Simulation summary

Within r²SCAN, LiLa3MnO7 (P21/m) is found to have a magnetic moment of 0.00 μB/formula unit.
Within GGA-PBEsol, V3Cr5C4O4 (Cm) (remark: doubtful: the cells may be in different spin or electronic states, so their differences needn't come from the stated change) is found to have a magnetic moment of 0.11 μB/formula unit.
Within r²SCAN, CdNiC4N4 (I4/mmm, tetragonal) is found to have a total magnetic moment of 0.00 μB per formula unit.
Within vdW-DF, CoIrHfSc (F-43m, cubic) is found to have a M_tot per f.u. of 0.81 μ_B.